BaZnGa (space group #44); HSE06 hybrid DFT; volume of the unit cell (Z = 4) 322.9 Å³
RbAg2As (space group #141); r²SCAN+rVV10; volume of the unit cell (16 atoms) 515.0 Å³
Ca2SnTeO6 (space group #12); DFT (PBE); volume of the unit cell (20 atoms) 275.8 Å³
CuHg2GaTe4 (space group I-4); r2SCAN meta-GGA; volume of the unit cell (Z = 2) 497.4 Å³
NiPt2B3 (space group #12); r2SCAN meta-GGA; volume of the unit cell (24 atoms) 255.4 Å³
In3Al3PSb5 (space group #156); MACE-MPA-0 (machine-learned potential); volume of the unit cell 375.2 Å³; number of atoms in the cell 12; volume per atom 31.27 Å³
Y3HfN4 (space group R-3m); r2SCAN meta-GGA; volume of the unit cell (hexagonal axes) 329.3 Å³; number of atoms in the cell 24
Tl3TaS4 (space group #161); DFT (PBE); volume of the unit cell (hexagonal axes, Z = 6) 1750 Å³
Cu5Au6 (space group #71); r2SCAN meta-GGA; volume of the unit cell (Z = 2) 336.4 Å³
SrAl2PbO6 (space group #123); MACE-MPA-0 (machine-learned potential); volume of the unit cell (10 atoms) 113.4 Å³
NbIr2 (space group #2); PET-OMat-S (machine-learned potential); volume of the unit cell 93.75 Å³; number of formula units Z 2
CsCoO2 (space group #9); r²SCAN+U; volume of the unit cell (32 atoms) 577.0 Å³
Mg6AsP2Br3 (space group #155); TPSS; volume of the unit cell (hexagonal axes, 36 atoms) 912.5 Å³; volume per atom 25.35 Å³
MgCuCl3 (space group #148); DFT (PBEsol); volume of the unit cell (hexagonal axes, Z = 6) 633.3 Å³
MgZn3O4 (space group #121); AM05; volume of the unit cell 191.1 Å³; number of atoms in the cell 16
MoPtCo6 (space group #123); DFT (PBEsol); volume of the unit cell 91.01 Å³; number of atoms in the cell 8; volume per atom 11.38 Å³
Ta3Cu2 (space group #139); EAM (force field); volume of the unit cell (Z = 2) 157.8 Å³
diniobium pentoxide (Nb2O5) (space group #10); r2SCAN meta-GGA; volume of the unit cell (7 atoms) 96.70 Å³
YAuSi (space group #186); DFT (PBEsol); volume of the unit cell (6 atoms) 119.6 Å³
scheelite-type sodium cerium double molybdate (space group #82); r²SCAN+U; volume of the unit cell 326.4 Å³; number of formula units Z 2; volume per atom 13.60 Å³
Be2Sn2P3As (space group #5); rVV10; volume of the unit cell 337.6 Å³; number of atoms in the cell 16; volume per atom 21.10 Å³
Cs2Rb2AuI3 (space group #65); PET-MAD-S 1.6+D3(BJ) (machine-learned potential); volume of the unit cell 805.5 Å³; number of formula units Z 2
Mo4SiGe (space group #97); DFT (PBEsol); volume of the unit cell 175.6 Å³; number of formula units Z 2
alpha-GeTe (space group R3m); rev-vdW-DF2; volume of the unit cell (hexagonal axes, Z = 3) 165.5 Å³
FeNi4 (space group #87); r2SCAN meta-GGA; volume of the unit cell 107.8 Å³; number of atoms in the cell 10
AgV2Ga4 (space group #139); AM05; volume of the unit cell 213.1 Å³; number of atoms in the cell 14
Y3ScAg2 (space group #123); PET-MAD-S 1.6 (machine-learned potential); volume of the unit cell 154.2 Å³; number of formula units Z 1; volume per atom 25.70 Å³
Rb2SCl6 (space group #225); PET-OMat-S (machine-learned potential); volume of the unit cell 1062 Å³; number of formula units Z 4
CaMgRhIn3 (space group #51); r2SCAN meta-GGA; volume of the unit cell 267.6 Å³; number of formula units Z 2
cubic lanthanum scandium oxide; DFT (PBE); volume of the unit cell (Z = 1) 67.63 Å³
BaSnVF6 (space group #1); r²SCAN+U; volume of the unit cell (9 atoms) 137.5 Å³
TiSiC2 (space group #156); r2SCAN meta-GGA; volume of the unit cell (Z = 1) 46.74 Å³